Computed values

compound  symmetry  theory  remark  result
Zn2SeTe  Cm  r2SCAN  -  ρ 5.460 g cm⁻³; average distance from each atom to its closest neighbor 2.506 Å; a-axis lattice constant 7.206 Å; lattice constant b 4.164 Å; length of lattice vector c 6.839 Å; lattice parameter β (conventional cell) 90.00 °
AlMg11Ca  #12  r2SCAN  -  stiffness coefficient c44 35.1 GPa; stiffness coefficient c55 26.5 GPa; stiffness coefficient c66 24.6 GPa; stiffness coefficient c15 -0.3 GPa; stiffness coefficient c25 -3.1 GPa; stiffness coefficient c35 0.6 GPa
TlSbTeSe  #160  r²SCAN+rVV10  -  DOS(EF) (with SOC) 0.00 per eV per atom
AlGa12Y3  #123  r2SCAN  -  absorption cross section per unit volume of a small sphere in water from 400 to 700 nm 7.6 μm²/μm³; absorption cross section per unit volume of a small sphere in water from 700 to 1350 nm 1.9 μm²/μm³
NaRbTeO4  #173  r2SCAN  -  enthalpy of formation -1.5 eV/atom
Rh3Ni3Ti2  #47  r2SCAN  -  ⟨V_Bader⟩(Ti) 8.9 Å3; ⟨V_Bader⟩(Ni) 12.1 Å3; ⟨V_Bader⟩(Rh) 16.1 Å3
Rh5Mg3Si6  #59  r2SCAN  -  enthalpy of formation -0.6 eV/atom
RbK4AuP2  R-3m  PBEsol  -  softest optical mode frequency at q = 0 (negative if unstable) 43.87 cm^-1
Al13Au9Y4  #187  r2SCAN  -  ħω_p 3.75 eV; root mean square (RMS) electron velocity on the Fermi surface 5.32 ×10⁵ m/s; ρλ 19.9 ×10⁻¹⁶ Ω m²; minimum plasma energy ħω_p 3.06 eV; maximum plasma energy ħω_p 4.84 eV; best-axis ρλ 12.1 ×10⁻¹⁶ Ω m²
Pt3PdSe8  #166  r²SCAN+SOC  The undoped crystal's own electrons and holes change the coefficient by 10 μV/K or more up to 10²⁰ per cm³ at 300 K, up to 10²⁰ at 600 K and up to 10²¹ at 900 K, and the second set's often at heavier doping and lower temperature too. Those values, of which some even have their sign reversed, hang on the overlap, and on giving electrons and holes the same relaxation time. r2SCAN can close a real gap. HSE06 gives these bands a gap of 0.06 eV  undoped thermopower S at 300 K with relaxation time inversely proportional to the DOS -77 μV K⁻¹; undoped thermopower S at 600 K with relaxation time inversely proportional to the DOS -66 μV K⁻¹; undoped thermopower S at 900 K with relaxation time inversely proportional to the DOS -57 μV K⁻¹
Sr5OS4  #79  r²SCAN+rVV10 and r²SCAN  -  maximum longitudinal piezoelectric coefficient e33* 0.56 C/m²; maximum longitudinal piezoelectric strain constant 5.4 pC/N; maximum piezoelectric strain constant in shear 4.9 pC/N; unsigned hydrostatic piezo coefficient dh 3.4 pC/N; longitudinal g_max 56.2 mV m/N; maximum piezoelectric coupling k² for the thickness mode 2.9 %
La2OTe4  Amm2  vdW-DF3-opt2  -  ρ 6.69 g cm⁻³; formation energy with respect to competing phases 67 meV per atom; DOS at the Fermi level 0.17 per eV per atom